Computed values

compound & symmetry & theory & unit-cell volume (Z = 2) [Å³] & volume per atom [Å³] \\
\hline
In$_2$CrTe$_6$ & C2/m, monoclinic & r2SCAN+rVV10 & 592.0 & 32.89 \\